Computed values

Calculations on ThSiI (P-3m1) with r²SCAN+rVV10, for the best-conducting or the mean polarisation yield a lowest plasmon energy (best-conducting or mean polarization) of 15.85 eV.